(10-12)-oriented CaSb$_{4}$Te$_{7}$ surface (P-3m1, #164) / r²SCAN+rVV10 / surface energy 0.46 J/m²
barium hexafluoroplumbate (BaPbF$_{6}$) (R-3, #148), electron carriers / r²SCAN + SOC / Seebeck coefficient at 300 K (doping 1e+18 per cm³) -467 μV/K / Seebeck coefficient at 300 K (doping 1e+19 per cm³) -272 μV/K / Seebeck coefficient at 300 K (doping 1e+20 per cm³) -106 μV/K / Seebeck coefficient at 300 K (doping 1e+21 per cm³) -26 μV/K
ZnIn2SnSb4 (I-42m) / r²SCAN+rVV10 (remark: without LO-TO splitting) / top optical phonon 192 cm⁻¹
La3Au2As4 (C2/m) / r²SCAN+rVV10 / plasma frequency 2.21 eV / rms Fermi velocity 3.97 ×10⁵ m/s / resistivity times mean free path 42.0 ×10⁻¹⁶ Ω m² / lowest plasma frequency 1.63 eV / highest plasma frequency 2.66 eV / resistivity times mean free path along best axis 30.2 ×10⁻¹⁶ Ω m²
Rb$_{3}$V$_{2}$Cl$_{2}$F$_{5}$ (I4/mmm, #139) / r²SCAN+U / net moment 0.00 μB per atom
Ag$_{2}$ZnSnTe$_{2}$S$_{2}$ (Fmm2, #42) / HSE06 + SOC / undoped conductivity over relaxation time (300 K) 0.014 ×10¹⁸ per Ω m s / undoped conductivity over relaxation time (600 K) 0.41 ×10¹⁸ per Ω m s / undoped conductivity over relaxation time (900 K) 1.6 ×10¹⁸ per Ω m s
La$_{2}$RhCuZn$_{4}$ (Amm2, #38) / DFT (r2SCAN) / elastic constant (C11) 95.6 GPa / elastic constant (C12) 86.3 GPa / elastic constant (C13) 43.5 GPa / elastic constant (C22) 121 GPa / elastic constant (C23) 58.4 GPa / elastic constant (C33) 107 GPa
Sr$_{5}$InGe$_{2}$ (I4/mcm, #140) / DFT (r2SCAN) / electrons per atom (filled shells, In 5s) 1.7 / band centre from the Fermi level (filled shells, In 5s) -4.99 eV / electrons per atom (filled shells, In 5p) 3.4 / band centre from the Fermi level (filled shells, In 5p) -0.77 eV / electrons per atom (filled shells, Ge 4s) 1.7 / band centre from the Fermi level (filled shells, Ge 4s) -7.60 eV
Ba$_{2}$CaZn$_{3}$Ge$_{4}$ (P-4m2, #115) / DFT (r2SCAN) / computed band gap 0.00 eV
RaMg2RuH8 (P42/mmc) / r²SCAN shifted to the HSE06 gap / refractive index at long wavelengths 2.02 / electronic permittivity 4.09 / refractive index at 589 nm 2.08 / birefringence at long wavelengths 0.052 / birefringence at 589 nm 0.065 / Abbe number 27
C$_{6}$H$_{2}$B$_{2}$Cl$_{2}$O$_{4}$ (P-1, #2), external pressure of 6 GPa / HSE06+BSE / binding energy of the lowest direct exciton 1.018 eV / energy of the lowest bright exciton 3.314 eV / refractive index at 589 nm with excitons 2.056
strontium peroxide (SrO$_{2}$) (Immm, #71), (110) surface plane, 9.1 Å thick film / r²SCAN+rVV10 / surface ionization energy 4.15 eV